Within r2SCAN, HfZrTiNi3PdAs4 (Pm) is found to have a magnitude of C$_{Q}$(Zr) of 27.4 MHz, a highest zero-field quadrupole resonance frequency of the Zr nuclei of 7.54 MHz, an electric field gradient V$_{zz}$ at Ti of -1.79 ×10²¹ V/m², an asymmetry parameter η of the Ti EFG tensor of 0.68, a magnitude of C$_{Q}$(Ti) of 10.7 MHz and a highest zero-field quadrupole resonance frequency of the Ti nuclei of 2.17 MHz.

Within r2SCAN, titanium chromium germanide (Ti$_{2}$CrGe$_{6}$) (C222, orthorhombic) is found to have a magnitude of C$_{Q}$(Cr) of 2.00 MHz and a highest zero-field quadrupole resonance frequency of the Cr nuclei of 1.03 MHz.

Within r2SCAN, NiThSiH (P3m1, trigonal) is found to have a magnitude of C$_{Q}$(Ni) of 10.1 MHz, a highest zero-field quadrupole resonance frequency of the Ni nuclei of 5.04 MHz, an electric field gradient V$_{zz}$ at Si of 1.09 ×10²¹ V/m², an asymmetry parameter η of the Si EFG tensor of 0.00, an electric field gradient V$_{zz}$ at H of 0.18 ×10²¹ V/m² and an asymmetry parameter η of the H EFG tensor of 0.00.

Within r2SCAN, Ir$_{2}$Mn$_{2}$Ti$_{2}$GeSi (P$\bar{4}$m2, tetragonal) is found to have a magnitude of C$_{Q}$(Ge) of 0.984 MHz, a highest zero-field quadrupole resonance frequency of the Ge nuclei of 0.164 MHz and an asymmetry parameter η of the Si EFG tensor of 0.00.

barium copper fluoride (Ba$_{2}$Cu$_{2}$F$_{7}$) (P$\bar{1}$, triclinic) was studied in r2SCAN+U, where its magnitude of C$_{Q}$(Cu) equals 13.2 MHz and its highest zero-field quadrupole resonance frequency of the Cu nuclei equals 6.87 MHz.

C$_{17}$H$_{14}$ClN$_{3}$O$_{4}$S (P$\bar{1}$, triclinic) was studied in r2SCAN+rVV10, where its magnitude of C$_{Q}$(Cl) equals 68.7 MHz and its highest zero-field quadrupole resonance frequency of the Cl nuclei equals 34.4 MHz.

molybdenum palladium platinum nitride (Mo$_{3}$PdPtN) (P2$_{1}$3, cubic) was studied in r2SCAN, where its magnitude of C$_{Q}$(N) equals 0.234 MHz and its highest zero-field quadrupole resonance frequency of the N nuclei equals 0.175 MHz.

SnGaI$_{2}$Cl (Cmcm, orthorhombic) was studied in r2SCAN+rVV10, where its magnitude of C$_{Q}$(Cl) equals 8.47 MHz and its highest zero-field quadrupole resonance frequency of the Cl nuclei equals 4.36 MHz.